Calculated properties

Pb2Bi2Se5 [P-3m1]; r2SCAN+rVV10; electron affinity (EA) of a single layer 4.97 eV; geometric thickness of one layer (without vdW radii) 14.17 angstrom; single-layer strain on separation from the parent crystal -0.3 %; bulk layer spacing d 16.88 angstrom; shortest distance between atoms in adjacent layers 3.67 angstrom